| Formula | Symmetry | System | Method | Remark | Specific surface energy [J/m^2] |
|---|---|---|---|---|---|
| Ho6CoTe2 | Amm2 | (031) surface | DFT (r2SCAN) | - | 0.83 |
| Mg3Sb2S | P-6m2 | (10-12) facet | r2SCAN+rVV10 | - | 0.36 |
| CsRh3O6 | C2/m | (101) surface | DFT (r2SCAN) | - | 0.88 |
| ScSe2 | C2/m | (001) facet, outermost layer Se, subsurface ScSe | DFT (r2SCAN) | - | 0.39 |
| Sc2Cu2Sn | P4/mbm | (101) surface, 4.7 Å film | PET-MAD-S 1.6 (machine-learned potential) | - | 1.54 |
| BaCu2SnSe4 | Ama2 | (100) surface | r2SCAN+rVV10 | - | 0.58 |
| SrGa2B2O7 | Cmcm | (112) facet | r2SCAN+rVV10 | - | 1.19 |
| Ac2O2Te | I4/mmm | (001) facet | r2SCAN+rVV10 | may be polar | 1.70 |
| SrPtZn | P-62m | (10-10) facet, slab thickness = 6.3 Å | PET-OMat-S (machine-learned potential) | - | 0.69 |
| La2Th3 | Immm | (015) surface | r2SCAN+rVV10 | - | 1.13 |
| Ni2ZnGe2 | P-3m1 | (01-11) facet, NSP calculation | DFT (r2SCAN) | - | 1.15 |
| 3R-calcium digermanide | R-3m | (20-25) facet | r2SCAN+rVV10 | - | 1.00 |